We ran GFN1-xTB (tight binding) on GaAl2As3 [P3m1] and found that its volume of the unit cell is 134.6 Å³, its number of formula units Z is 1 and its volume per atom is 22.43 Å³.
We ran DFT (r2SCAN) on HfBi [P4/nmm] and found that its volume of the unit cell (Z = 2) is 113.4 Å³.